beta-W-type Nb₃In was studied in r2SCAN meta-GGA, where its magnetic moment per atom equals 0.00 μB/atom.

Within GGA-PBE, distrontium silicide (Sr₂Si) (P6̄2m) is found to have a magnetic moment per atom of 0.00 μB/atom.